With DFT-r2SCAN, we obtain for SrAlHO₂ (Pmma) a volume of the conventional unit cell (10 atoms) of 107.9 Å³ and a volume per atom of 10.79 Å³.